Calculated properties

Ca2PbZrO6 in Fm-3m by DFT (r2SCAN) → unit cell volume 572.4 Å³, number of formula units Z 4
Ge6SnSSe6 in R3m by DFT (PBEsol) (remark: doubtful: it relaxed to a cell whose proportions differ from the given one's by over 8%) → unit cell volume (hexagonal axes, 42 atoms) 927.7 Å³
BiLi in No. 187 by DFT (r2SCAN) → unit cell volume (2 atoms) 48.64 Å³
Bi₂PS in No. 166 by optB88-vdW → unit cell volume (hexagonal axes, 12 atoms) 312.9 Å³, volume per atom 26.08 Å³
BiInK₂ in No. 110 by DFT (r2SCAN) → unit cell volume (64 atoms) 2541 Å³
RuTa₂ in No. 164 by DFT (r2SCAN) → unit cell volume (6 atoms) 97.86 Å³, volume per atom 16.31 Å³
PtGdZnGe₂ in No. 119 by hybrid DFT (HSE06) → unit cell volume (10 atoms) 182.4 Å³
Pt2NiSi6 in P-3m1 by DFT (r2SCAN) → unit cell volume 135.5 Å³, number of atoms in the cell 9
Zn₂RuZr₃ in No. 123 by r2SCAN+rVV10 → unit cell volume 106.9 Å³, number of atoms in the cell 6, volume per atom 17.81 Å³
Li2ZnGe in F-43m by DFT (PBE) → unit cell volume 235.7 Å³, number of atoms in the cell 16, volume per atom 14.73 Å³
TiCo2Ge in Fm-3m by PET-OMat-S (machine-learned potential) → unit cell volume 199.0 Å³, number of formula units Z 4
TaCaBa₂Se₆ in No. 12 by r2SCAN+D3(BJ)-ATM → unit cell volume 574.5 Å³, number of formula units Z 2